Task: estimate the HSE06 result for Dy14 Pb3 S24 (C2, #5).
Answer: unit cell volume 1771 Å³ and number of formula units Z 2

Task: estimate the r2SCAN result for Ir1 Ni3 Tb2 (R3̄m, #166).
Answer: unit cell volume (hexagonal axes) 282.6 Å³, number of atoms in the cell 18 and volume per atom 15.70 Å³

Q: What does HSE06 give for MgCd5Se6 (C222)?
A: The unit cell volume (24 atoms) is 685.0 Å³.

Task: estimate the PET-OMat-S (machine-learned potential) result for filled skutterudite LaFe₄P₁₂.
Answer: unit cell volume 478.1 Å³ and number of formula units Z 2